At the r2SCAN+U level, Ba2Co9O14 (R-3) shows a total magnetic moment of 9.0 μB/formula unit.
According to DFT-r2SCAN, K2NaLa2V3O12 (#15) has a total spin moment per formula unit of 0.00 μB.